{"compound": "CuMgAs₂O₇", "space_group": "P2₁/c", "system": "absolute temperature 300 K", "method": "r²SCAN", "κ_L [W/(m·K)]": 2.4, "k_L (no isotope scattering) [W/(m·K)]": 2.4, "κ_ph with boundary scattering for 100 nm grains [W/(m·K)]": 2.0, "thermal diffusivity of the lattice [mm²/s]": 0.96, "C_V per unit volume [MJ/(m³ K)]": 2.51, "heat-capacity-weighted anharmonic linewidth (% of frequency)": 3.7}
{"compound": "Cd2OSe", "space_group": "Cmc21", "system": "at 300 K", "method": "r²SCAN", "κ_L along a [W/(m·K)]": 2.3, "LTC along the b-axis [W/(m·K)]": 1.2, "κ_L,c [W/(m·K)]": 1.7}
{"compound": "luzonite-type InGa3P4", "space_group": "P-43m", "system": "at 600 K", "method": "r²SCAN", "κ_L [W/(m·K)]": 24, "k_L (no isotope scattering) [W/(m·K)]": 25, "κ_ph with boundary scattering for 100 nm grains [W/(m·K)]": 8.7, "thermal diffusivity of the lattice [mm²/s]": 13, "C_V per unit volume [MJ/(m³ K)]": 1.86, "heat-capacity-weighted anharmonic linewidth (% of frequency)": 1.1}
{"compound": "MgCoTeO₆", "space_group": "P3̄1c", "system": "absolute temperature 600 K", "method": "r²SCAN+U", "κ_L along a [W/(m·K)]": 4.5, "LTC along the b-axis [W/(m·K)]": 4.5, "κ_L,c [W/(m·K)]": 2.5}
{"compound": "Gd2GeO5", "space_group": "P21/c", "system": "at 300 K", "method": "r²SCAN", "κ_L along a [W/(m·K)]": 1.7, "LTC along the b-axis [W/(m·K)]": 2.4, "κ_L,c [W/(m·K)]": 2.5}
{"compound": "LuGaO₃", "space_group": "P6₃cm", "system": "absolute temperature 300 K", "method": "r²SCAN", "κ_L [W/(m·K)]": 15, "k_L (no isotope scattering) [W/(m·K)]": 15, "κ_ph with boundary scattering for 100 nm grains [W/(m·K)]": 6.7, "thermal diffusivity of the lattice [mm²/s]": 5.6, "C_V per unit volume [MJ/(m³ K)]": 2.73, "heat-capacity-weighted anharmonic linewidth (% of frequency)": 1.9}
{"compound": "CsAgO", "space_group": "I4/mmm", "system": "absolute temperature 300 K", "method": "r²SCAN+rVV10", "κ_L along a [W/(m·K)]": 1.4, "LTC along the b-axis [W/(m·K)]": 1.4, "κ_L,c [W/(m·K)]": 1.7}
{"compound": "Ca₂MgMnSe₄", "space_group": "P2/m", "system": "absolute temperature 600 K", "method": "r²SCAN", "κ_L along a [W/(m·K)]": 1.8, "LTC along the b-axis [W/(m·K)]": 1.6, "κ_L,c [W/(m·K)]": 1.7}
{"compound": "Sr2Ca2SbAsO", "space_group": "I4mm", "system": "at 300 K", "method": "r²SCAN+rVV10", "κ_L [W/(m·K)]": 3.8, "k_L (no isotope scattering) [W/(m·K)]": 3.9, "κ_ph with boundary scattering for 100 nm grains [W/(m·K)]": 2.6, "thermal diffusivity of the lattice [mm²/s]": 2.6, "C_V per unit volume [MJ/(m³ K)]": 1.50, "heat-capacity-weighted anharmonic linewidth (% of frequency)": 1.7}
{"compound": "CuFeCr₄Se₄S₄", "space_group": "F4̄3m", "system": "absolute temperature 300 K", "method": "r²SCAN", "κ_L [W/(m·K)]": 7.2, "k_L (no isotope scattering) [W/(m·K)]": 7.3, "κ_ph with boundary scattering for 100 nm grains [W/(m·K)]": 3.7, "thermal diffusivity of the lattice [mm²/s]": 3.6, "C_V per unit volume [MJ/(m³ K)]": 1.99, "heat-capacity-weighted anharmonic linewidth (% of frequency)": 1.4}
{"compound": "CuScZrSe4", "space_group": "Imma", "system": "at 600 K", "method": "r²SCAN", "κ_L [W/(m·K)]": 1.9, "k_L (no isotope scattering) [W/(m·K)]": 1.9, "κ_ph with boundary scattering for 100 nm grains [W/(m·K)]": 1.4, "thermal diffusivity of the lattice [mm²/s]": 1.1, "C_V per unit volume [MJ/(m³ K)]": 1.76, "heat-capacity-weighted anharmonic linewidth (% of frequency)": 5.4}
{"compound": "Sc₂SeO₆", "space_group": "P321", "system": "absolute temperature 300 K", "method": "r²SCAN", "κ_L [W/(m·K)]": 5.6, "k_L (no isotope scattering) [W/(m·K)]": 5.6, "κ_ph with boundary scattering for 100 nm grains [W/(m·K)]": 3.8, "thermal diffusivity of the lattice [mm²/s]": 2.1, "C_V per unit volume [MJ/(m³ K)]": 2.69, "heat-capacity-weighted anharmonic linewidth (% of frequency)": 1.5}